DFT results

An ultrathin sheet of ordered InSe0.5S0.5 in P-3m1 (1 monolayer) was studied in PBE+D3(BJ)-ATM, where its cleavage energy equals 0.25 J/m².

H5P3O5Cl4 in P1 was studied in r2SCAN+D3, where its density equals 1.86 g/cm³.

A15 Nb3Te was studied in r2SCAN with the coupling to phonons, where its Sommerfeld coefficient γ in r2SCAN equals 7.77 mJ/(mol K²).

Within GGA-PBE, TaRuGe in Ima2 is found to have a magnetic moment of 0.00 μB per atom.